{"compound": "ordered Cs₀.₅K₀.₅GeI₃", "space_group": "R3m", "method": "PET-MAD-S 1.6 (machine-learned potential)", "unit cell volume (hexagonal axes) [Å³]": 1320, "number of atoms in the cell": 30}
{"compound": "MoTa₇", "space_group": "R3̄m", "method": "DFT-r2SCAN", "cell volume (hexagonal axes, Z = 3) [Å³]": 424.4, "volume per atom [Å³]": 17.69}